Q: What does PET-OMat-S (machine-learned potential) give for ilmenite-type zinc metatitanate in R-3 (+0.5% uniaxial strain along [0001])?
A: The V/N is 10.7 Å3/atom.